Calculated properties

At the r²SCAN level, Ca2MgAu3Zn4 (P-4m2) shows a mean Bader atomic volume of calcium of 14.3 Å3, a mean Bader atomic volume of magnesium of 7.0 Å3, a mean Bader atomic volume of gold of 29.6 Å3 and a mean Bader atomic volume of zinc of 18.8 Å3. According to r2SCAN+rVV10, Fr2In2As2O (C2/m, no. 12) has a magnitude of the O quadrupole coupling constant of 6.87 MHz and a highest zero-field quadrupole resonance frequency of the O nuclei of 2.06 MHz. At the PET-OMAD-S (machine-learned potential) level, NiAs-type ScTe shows an enthalpy of formation of -1.24 eV atom⁻¹. According to HSE06+SOC, holes in CdAlSbS (R3m) has a S at carrier concentration 1e+18 cm⁻³ and T = 300 K of 375 μV/K, a S at carrier concentration 1e+19 cm⁻³ and T = 300 K of 190 μV/K, a S at carrier concentration 1e+20 cm⁻³ and T = 300 K of 70 μV/K and a S at carrier concentration 1e+21 cm⁻³ and T = 300 K of 26 μV/K. At the vdW-DF level, Sn_Ge in wurtzite-stannite Cu2HgGeS4 (1 of 4 replaced) (remark: doubtful: it includes the strain energy of another functional's geometry) shows a substitutional energy of -0.04 eV. According to GGA-PBEsol, a neutral Ni vacancy in CsNiBr3 (P63/mmc) (30-atom cell, from the pure elements) has a formation energy E_f of 1.18 eV. At the r2SCAN with HSE06 band edges level, Cl on O's site in Mg2Ge3O8 (C2/m) (site 4i at 0.39 0 0.6, in the growth that favours it most) (remark: further charges may be stable) shows a formation energy with the Fermi level at midgap of 1.31 eV. According to r2SCAN+U, tetragonal Pr2NiO4 (I4/mmm, no. 139) (remark: 4f levels left out) has an E above hull of 21 meV/atom, a crystallographic density Dx of 7.29 g/cm^3 and a net magnetisation without the 4f contribution of 0.00 μB per formula unit. At the r²SCAN level, Ti10Ge6C (P-31m, no. 162) shows a Ge-site Vzz of 9.20 ×10²¹ V/m², a ηQ(Ge) of 0.84, a magnitude of the Ge quadrupole coupling constant of 43.6 MHz, a highest zero-field quadrupole resonance frequency of the Ge nuclei of 6.83 MHz, a C-site Vzz of -0.31 ×10²¹ V/m² and a ηQ(C) of 0.00. According to r²SCAN, V_Pd[0] in SrPd2Si2 (I4/mmm, no. 139) (Pd-rich limit) has a formation energy before geometry optimization of 2.21 eV and a change in total magnetic moment of 0.0 Bohr magnetons. According to r²SCAN, HfZrPd2Cu2Al2 (P-4m2, no. 115) has a Fermi-level density of states g(EF) in the presence of SOC of 0.36 per eV per atom. According to r²SCAN, In2GeS4 (I-4m2, no. 119) (at 8 GPa) has a density of electronic states g(E) within roughly 0.2 eV on either side of the Fermi level of 0.138 states/eV per atom.